Simulation summary

| Compound | Symmetry | Case | Method | Remark | Result |
|---|---|---|---|---|---|
| C10H16MoN6 | P-1 | - | r2SCAN+rVV10 | - | hole effective mass at 6° from [111] 7.5 m0; hole effective mass at 12° from [1−11] 18 m0 |
| TiVO4 | C2221 | - | r2SCAN+U | - | Curie temperature (Tc) 49 K; magnetic transition temperature (MFA) 81 K; θ_CW 81 K; bandwidth of spin-wave excitations 81 meV; magnon stiffness 76 meV Å²; micromagnetic exchange constant 0.45 pJ/m |
| Cu2NiCo3 | No. 99 | - | EAM (force field) | - | lowest Γ-point phonon frequency excluding acoustic modes (imaginary reported as negative) 94.48 1/cm |
| Y2Ir2Ga | Immm | - | r²SCAN | - | partial DOS of Y 4d states at E_F per eV and Y atom 0.48; partial DOS of Ir 5d states at E_F per eV and Ir atom 0.35; partial DOS of Ga 4s states at E_F per eV and Ga atom 0.047; partial DOS of Ga 4p states at E_F per eV and Ga atom 0.48 |
| TiMg2 | P6/mmm | - | HSE06 | doubtful: a missing or small moment may come from starting with too little spin, or none | density of states within about 0.2 eV of the Fermi energy 0.986 states/eV per atom; average electron speed at the Fermi level 2.759 10⁵ m/s |
| ordered Mg0.2Cd0.8Se | No. 82 | missing magnesium atom (v_{Mg}) | r2SCAN+rVV10 with HSE06 band edges | further charges may be stable | emission linewidth at 300 K for electron capture by the -1 charge state 0.37 eV |
| Rb4InAsCl12 | P4/mmm | - | r2SCAN+rVV10 shifted to the HSE06 gap | - | theoretical absorption onset relative to the band gap 0.38 eV; threshold energy for direct absorption of 10 per micrometer 2.39 eV; optical absorption coefficient for vertical transitions at a wavelength of 589 nm 5.0 per μm; ideal solar cell efficiency for a 0.5 μm thick absorber with direct absorption only 18.6 % |
| C4HN7O3 | No. 14 | - | r2SCAN + SOC | - | spin splitting ΔE_VB 0.00 meV; valence-band linear Rashba/Dresselhaus spin-splitting coefficient 0.00 eV Å; conduction-electron spin splitting 0.00 meV; spin-splitting coefficient α_CB 0.00 eV Å |